| compound | space group | system | theory | remark | magnetic moment [μB/atom] |
|---|---|---|---|---|---|
| Sc5As2S | Pnma | - | DFT-r2SCAN | - | 0.00 |
| Ni3GeO5 | P21/c | - | r2SCAN+U | - | 0.00 |
| Y4NiTe | Pnma | - | DFT-r2SCAN | - | 0.26 |
| Ni2ZrGe | P63/mmc | - | DFT-r2SCAN | the magnetic order is undecided | 0.07 |
| Ti2WPt3 | P3m1, no. 156 | - | DFT-r2SCAN | - | 0.27 |
| Ti6Ge | P-6m2, no. 187 | - | DFT-r2SCAN | - | 0.00 |
| Pa2PBr2 | C2/m, no. 12 | - | r2SCAN+rVV10 | - | 0.00 |
| Rh2Ni3 | - | (0001) surface slab, ~10 Å slab cut parallel to {111} of the cubic parent structure, with Cu occupying the outermost Ni sites | HISS | - | 0.33 |
| zinc-blende MnTe | - | - | DFT-r2SCAN | - | 0.00 |
| ThZr3O8 | P-42m, no. 111 | - | DFT-r2SCAN | - | 0.00 |
| Ni2AsTe | P-6m2 | - | DFT-r2SCAN | - | 0.00 |
| Mg3BiN | P63/mmc | - | DFT-r2SCAN | - | 0.00 |
| Ca2Ga2Se2S3 | Pbca, no. 61 | - | DFT-r2SCAN | - | 0.00 |
| GdSH | P4/nmm, no. 129 | at 6 gigapascals | BEEF-vdW | - | 2.33 |
| Cu12Sb4S13 | I-43m | - | RPBE | - | 0.06 |
| Rb2Sc2USe6 | C2/m, no. 12 | - | r2SCAN+rVV10 | - | 0.00 |